Crystal	Symmetry	Method	V/N [Å^3/atom]
Sn2SbAuS5	P3m1	PET-OMAD-S (machine-learned potential)	23